First-principles data

Crystal  Space group  Method  Result
Ta2NiS5  Cmcm, #63  r2SCAN0  unit cell volume (32 atoms) 662.7 Å³
YCu4In  F-43m, #216  DFT-PBEsol  unit cell volume (24 atoms) 362.8 Å³